Computed values

crystal	symmetry	system	functional	remark	result	measured
HT-CoLiO2	-	+1.5% biaxial strain in the (0001) plane	RPBE	-	lowest optical phonon frequency at Γ (imaginary shown as negative) 206.2 cm-1	-
AgPN2	I-42d	-	PBEsol	-	lowest optical phonon frequency at Γ (imaginary shown as negative) 95.26 cm-1; one-third of the trace of the high-frequency dielectric tensor 6.181; static refractive index n(0) averaged over directions 2.486; optical birefringence (extraordinary minus ordinary) -0.068	-
TaZrSi	Ima2	-	PBEsol	-	lowest optical phonon frequency at Γ (imaginary shown as negative) 107.6 cm-1; dimensionless electron–phonon coupling λel-ph 0.361; mean free path of electrons at 300 K 5.760 nm	-
beta-SrCN2	-	-1.6% biaxial strain in the (0001) plane	PBEsol	-	lowest optical phonon frequency at Γ (imaginary shown as negative) 210.5 cm-1	-
AlInSc2N4	R3m	-	PET-MAD-S 1.6 (machine-learned potential)	-	lowest optical phonon frequency at Γ (imaginary shown as negative) 120.7 cm-1	-
PdHfSi	F-43m	-	PBEsol	-	lowest optical phonon frequency at Γ (imaginary shown as negative) 200.1 cm-1; one-third of the trace of the high-frequency dielectric tensor 17.51; mean phonon thermal conductivity κph at a temperature of 300 K 41.40 W/(m K); κl,avg (300 K, no isotope scattering) 42.54 W/(m K); static refractive index n(0) averaged over directions 4.184; optical birefringence (extraordinary minus ordinary) 0.000	-
rock-salt PbSe	-	-2.4% biaxial strain in the (001) plane, other dimensions held	LDA	-	lowest optical phonon frequency at Γ (imaginary shown as negative) 37.99 cm-1	-
ordered ZnSe0.5Te0.5	P-4m2	-	PBEsol	-	lowest optical phonon frequency at Γ (imaginary shown as negative) 56.75 cm-1; mean phonon thermal conductivity κph at a temperature of 300 K 12.55 W/(m K); lattice thermal conductivity κ⊥ (normal to c) at 300 K 12.90 W/(m K); κl,avg (300 K, no isotope scattering) 13.02 W/(m K)	-
ZnPbSe2	R-3m	-3.6% biaxial strain in the (0001) plane, other dimensions held	PBEsol	-	lowest optical phonon frequency at Γ (imaginary shown as negative) 72.96 cm-1	-
AlBN2	P3m1	-	PBEsol	-	lowest optical phonon frequency at Γ (imaginary shown as negative) 301.5 cm-1; one-third of the trace of the high-frequency dielectric tensor 4.940; static refractive index n(0) averaged over directions 2.223; optical birefringence (extraordinary minus ordinary) 0.005	-
AlB2N3	I-4m2	+0.5% biaxial strain in the (100) plane	PBEsol	-	lowest optical phonon frequency at Γ (imaginary shown as negative) 328.9 cm-1; mean phonon thermal conductivity κph at a temperature of 300 K 175.3 W/(m K); lattice thermal conductivity κ⊥ (normal to c) at 300 K 202.9 W/(m K); κl,avg (300 K, no isotope scattering) 187.2 W/(m K)	-
ZrGeN2	P4/mmm	-	MACE-MPA-0 (machine-learned potential)	-	lowest optical phonon frequency at Γ (imaginary shown as negative) -313.4 cm-1	-
AgMo3	Pm-3n	-	r2SCAN	-	lowest optical phonon frequency at Γ (imaginary shown as negative) 101.1 cm-1	-
wurtzite MgSe	P6_3mc	at 4.5 GPa	PBEsol	-	lowest optical phonon frequency at Γ (imaginary shown as negative) 44.69 cm-1; mean phonon thermal conductivity κph at a temperature of 300 K 7.248 W/(m K); lattice thermal conductivity κ⊥ (normal to c) at 300 K 6.517 W/(m K); κl,avg (300 K, no isotope scattering) 7.477 W/(m K)	-
Al2InSc3N6	P4mm	-	PET-MAD-S 1.6 (machine-learned potential)	-	lowest optical phonon frequency at Γ (imaginary shown as negative) -120.7 cm-1	-
AgAl	R-3m	on the lattice of AlCu	SevenNet-0 (machine-learned potential)	-	lowest optical phonon frequency at Γ (imaginary shown as negative) 179.1 cm-1	-
Y2ScGaN4	R-3m	-	PET-OMat-S (machine-learned potential)	-	lowest optical phonon frequency at Γ (imaginary shown as negative) 60.71 cm-1	-
ZnLa	Pm-3m	-1.5% biaxial strain in the (110) plane, other dimensions held	PBEsol	-	lowest optical phonon frequency at Γ (imaginary shown as negative) 124.5 cm-1	-
gamma AlTi	-	-	r2SCAN	-	lowest optical phonon frequency at Γ (imaginary shown as negative) 278.9 cm-1; phonon-limited basal-plane resistivity at 300 K 14.52 μΩ·cm; phonon contribution to the c-axis resistivity at 300 K 26.32 μΩ·cm; dimensionless electron–phonon coupling λel-ph 0.383; mean free path of electrons at 300 K 6.118 nm	AlTi (phase not stated): resistivity 48.5 μΩ cm (fused sample)
rock-salt NaCl	Fm-3m	+1.5% biaxial strain in the (001) plane	PBEsol	doubtful	lowest optical phonon frequency at Γ (imaginary shown as negative) 149.7 cm-1	-
B1 SrSe	-	-1.5% biaxial strain in the (001) plane	PBEsol	-	lowest optical phonon frequency at Γ (imaginary shown as negative) 129.3 cm-1; mean phonon thermal conductivity κph at a temperature of 300 K 17.10 W/(m K); lattice thermal conductivity κ⊥ (normal to c) at 300 K 18.67 W/(m K); lattice thermal conductivity parallel to c (300 K) 13.95 W/(m K); κl,avg (300 K, no isotope scattering) 18.22 W/(m K)	-
HfNiSi	F-43m	-	SCAN	-	lowest optical phonon frequency at Γ (imaginary shown as negative) 247.7 cm-1	-
TlV2S2	I4/mmm	-	PBEsol	-	lowest optical phonon frequency at Γ (imaginary shown as negative) 46.36 cm-1	-
Pt2Si	I4/mmm	-	r2SCAN	-	lowest optical phonon frequency at Γ (imaginary shown as negative) 136.4 cm-1	-
AlNbO4	C2/c	-	LDA	-	lowest optical phonon frequency at Γ (imaginary shown as negative) 171.9 cm-1	-
Al2CuAg	P3m1	-	EAM (force field)	doubtful: it relaxed to a cell whose proportions differ from the given one's by over 8%	lowest optical phonon frequency at Γ (imaginary shown as negative) 68.04 cm-1	-
half-Heusler PdScSb	F-43m	-	PBEsol	-	lowest optical phonon frequency at Γ (imaginary shown as negative) 173.1 cm-1; mean phonon thermal conductivity κph at a temperature of 300 K 13.96 W/(m K); κl,avg (300 K, no isotope scattering) 14.34 W/(m K)	-
WTaGe	P3m1	-	PBEsol	-	lowest optical phonon frequency at Γ (imaginary shown as negative) 66.21 cm-1	-
TiNb2C	P63/mmc	-	PET-OMat-S (machine-learned potential)	-	lowest optical phonon frequency at Γ (imaginary shown as negative) 32.47 cm-1	-
TiRu3Nb2	P-3m1	-	MACE-MPA-0 (machine-learned potential)	-	lowest optical phonon frequency at Γ (imaginary shown as negative) 79.71 cm-1	-
NaHF2	R-3m	at 4 GPa	PBEsol	-	lowest optical phonon frequency at Γ (imaginary shown as negative) 176.5 cm-1	-
elpasolite BiNaCs2Cl6	-	-	PBEsol	-	lowest optical phonon frequency at Γ (imaginary shown as negative) -33.23 cm-1	-